compound	symmetry	theory	result
SrIrSn2	P21/m	r2SCAN meta-GGA	imaginary part of the interband dielectric function at 0.5 eV 40; imaginary part of the interband dielectric function at 0.75 eV 34; imaginary part of the interband dielectric function at 1 eV 26; imaginary part of the interband dielectric function at 1.25 eV 20; imaginary part of the interband dielectric function at 1.5 eV 15; imaginary part of the interband dielectric function at 2 eV 12
CoPtSi4	P4/mmm	r2SCAN meta-GGA	imaginary part of the interband dielectric function at 3 eV 10; imaginary part of the interband dielectric function at 5 eV 12
Fe5Co3	Cmmm, no. 65	r2SCAN meta-GGA	imaginary part of the interband dielectric function at 0.5 eV 20; imaginary part of the interband dielectric function at 0.75 eV 36; imaginary part of the interband dielectric function at 1 eV 33; imaginary part of the interband dielectric function at 1.25 eV 22; imaginary part of the interband dielectric function at 1.5 eV 21; imaginary part of the interband dielectric function at 2 eV 19
Sc2NiAuC	P4/mmm, no. 123	r2SCAN meta-GGA	imaginary part of the interband dielectric function at 3 eV 8.7; imaginary part of the interband dielectric function at 5 eV 7.7
TaGa2	I41/amd, no. 141	r2SCAN meta-GGA	imaginary part of the interband dielectric function at 0.5 eV 26; imaginary part of the interband dielectric function at 0.75 eV 22; imaginary part of the interband dielectric function at 1 eV 30; imaginary part of the interband dielectric function at 1.25 eV 36; imaginary part of the interband dielectric function at 1.5 eV 36; imaginary part of the interband dielectric function at 2 eV 27
Sr2Pd4Zn3Ga	P-4m2, no. 115	r2SCAN meta-GGA	imaginary part of the interband dielectric function at 0.5 eV 83; imaginary part of the interband dielectric function at 0.75 eV 56; imaginary part of the interband dielectric function at 1 eV 42; imaginary part of the interband dielectric function at 1.25 eV 28; imaginary part of the interband dielectric function at 1.5 eV 20; imaginary part of the interband dielectric function at 2 eV 12
Y6Te5S	C2/m, no. 12	r2SCAN+rVV10	imaginary part of the interband dielectric function at 3 eV 3.7; imaginary part of the interband dielectric function at 5 eV 8.9
Ca2LaZn6	P6/mmm	r2SCAN meta-GGA	imaginary part of the interband dielectric function at 0.5 eV 101; imaginary part of the interband dielectric function at 0.75 eV 50; imaginary part of the interband dielectric function at 1 eV 42; imaginary part of the interband dielectric function at 1.25 eV 27; imaginary part of the interband dielectric function at 1.5 eV 17; imaginary part of the interband dielectric function at 2 eV 7.1
YMg2Ni2	I4/mmm, no. 139	r2SCAN meta-GGA	imaginary part of the interband dielectric function at 0.5 eV 70; imaginary part of the interband dielectric function at 0.75 eV 34; imaginary part of the interband dielectric function at 1 eV 25; imaginary part of the interband dielectric function at 1.25 eV 29; imaginary part of the interband dielectric function at 1.5 eV 24; imaginary part of the interband dielectric function at 2 eV 17
NbVMo4	P4/mmm, no. 123	r2SCAN meta-GGA	imaginary part of the interband dielectric function at 3 eV 21; imaginary part of the interband dielectric function at 5 eV 18
La2MgAg	P4/mmm, no. 123	r2SCAN meta-GGA	imaginary part of the interband dielectric function at 3 eV 9.4; imaginary part of the interband dielectric function at 5 eV 3.9
Sr2Pd4SnBi3	P-4m2, no. 115	r2SCAN+rVV10	imaginary part of the interband dielectric function at 3 eV 7.8; imaginary part of the interband dielectric function at 5 eV 6.8
ZrVP	P4/nmm, no. 129	r2SCAN meta-GGA	imaginary part of the interband dielectric function at 3 eV 18; imaginary part of the interband dielectric function at 5 eV 8.7
Fe5As	Cmmm, no. 65	r2SCAN meta-GGA	imaginary part of the interband dielectric function at 3 eV 14; imaginary part of the interband dielectric function at 5 eV 7.2
NbVNiRh	Pmmm, no. 47	r2SCAN meta-GGA	imaginary part of the interband dielectric function at 3 eV 21; imaginary part of the interband dielectric function at 5 eV 11
NbIrZn2	Pmmn	r2SCAN meta-GGA	imaginary part of the interband dielectric function at 0.5 eV 32; imaginary part of the interband dielectric function at 0.75 eV 26; imaginary part of the interband dielectric function at 1 eV 23; imaginary part of the interband dielectric function at 1.25 eV 23; imaginary part of the interband dielectric function at 1.5 eV 28; imaginary part of the interband dielectric function at 2 eV 27
Hf3ZrN	Immm, no. 71	r2SCAN meta-GGA	imaginary part of the interband dielectric function at 0.5 eV 66; imaginary part of the interband dielectric function at 0.75 eV 55; imaginary part of the interband dielectric function at 1 eV 41; imaginary part of the interband dielectric function at 1.25 eV 28; imaginary part of the interband dielectric function at 1.5 eV 22; imaginary part of the interband dielectric function at 2 eV 18
ZrIn3	Pm-3m, no. 221	r2SCAN meta-GGA	imaginary part of the interband dielectric function at 3 eV 14; imaginary part of the interband dielectric function at 5 eV 11
YRhIn4Ga	P4/mmm	r2SCAN meta-GGA	imaginary part of the interband dielectric function at 0.5 eV 42; imaginary part of the interband dielectric function at 0.75 eV 36; imaginary part of the interband dielectric function at 1 eV 31; imaginary part of the interband dielectric function at 1.25 eV 28; imaginary part of the interband dielectric function at 1.5 eV 30; imaginary part of the interband dielectric function at 2 eV 25
La4Bi2PN2	C2/m	r2SCAN+rVV10	imaginary part of the interband dielectric function at 3 eV 9.9; imaginary part of the interband dielectric function at 5 eV 7.7
NiSiAsO	P4/nmm, no. 129	r2SCAN meta-GGA	imaginary part of the interband dielectric function at 0.5 eV 13; imaginary part of the interband dielectric function at 0.75 eV 17; imaginary part of the interband dielectric function at 1 eV 17; imaginary part of the interband dielectric function at 1.25 eV 15; imaginary part of the interband dielectric function at 1.5 eV 16; imaginary part of the interband dielectric function at 2 eV 16
BaPtZn2	Cmcm, no. 63	r2SCAN meta-GGA	imaginary part of the interband dielectric function at 0.5 eV 45; imaginary part of the interband dielectric function at 0.75 eV 42; imaginary part of the interband dielectric function at 1 eV 29; imaginary part of the interband dielectric function at 1.25 eV 22; imaginary part of the interband dielectric function at 1.5 eV 19; imaginary part of the interband dielectric function at 2 eV 14
CaY3Co	Pm-3m, no. 221	r2SCAN meta-GGA	imaginary part of the interband dielectric function at 3 eV 11; imaginary part of the interband dielectric function at 5 eV 3.1
La2YIr4Ge3	P-4m2, no. 115	r2SCAN meta-GGA	imaginary part of the interband dielectric function at 0.5 eV 34; imaginary part of the interband dielectric function at 0.75 eV 29; imaginary part of the interband dielectric function at 1 eV 22; imaginary part of the interband dielectric function at 1.25 eV 19; imaginary part of the interband dielectric function at 1.5 eV 15; imaginary part of the interband dielectric function at 2 eV 14